First-principles data

Formula  Symmetry  Functional  Result
ScNi2In  Fm-3m  r2SCAN  plasma energy 5.4 eV; root mean square Fermi speed 0.53 ×10⁶ m/s; states of both spins at Fermi level 0.58 per eV per atom; electron phonon coupling lambda 0.33; transport electron phonon coupling 0.37; phonon energy below which half of the transport coupling lies 13 meV
rhombohedral Ni1 Ru3 Y2  R-3m, no. 166  r2SCAN  plasma energy (a) 4.1 eV; plasma energy (c) 1.5 eV
tetragonal tungsten digermanide (WGe2)  I4/mmm, no. 139  PBEsol + SOC  plasma energy (a) 2.9 eV; plasma energy (c) 4.1 eV
MgRhIr2  Imm2  PBEsol + SOC  plasma energy 5.1 eV; root mean square Fermi speed 0.53 ×10⁶ m/s; states of both spins at Fermi level 0.52 per eV per atom; electron phonon coupling lambda 0.26; transport electron phonon coupling 0.31; phonon energy below which half of the transport coupling lies 18 meV
rhombohedral Mo2 Nb2 W3  R-3m, no. 166  r2SCAN  plasma energy 6.6 eV; root mean square Fermi speed 0.80 ×10⁶ m/s; coupling weighted logarithmic mean phonon energy 21 meV; coupling weighted root mean square phonon energy 23 meV; lambda times mean square phonon energy 120 meV²; phonon energy below which half of lambda lies 22 meV
tetragonal Ta1 W3  P4/mmm, no. 123  r2SCAN  plasma energy (a) 6.6 eV; plasma energy (c) 6.8 eV
ZrNiAl-type LaPdSn  -  PBEsol + SOC  plasma energy (a) 1.6 eV; plasma energy (c) 2.7 eV
tetragonal Ba1 Pd1 Pt1 Sb2  I4/mmm, no. 139  PBEsol + SOC  plasma energy (a) 3.5 eV; plasma energy (c) 1.9 eV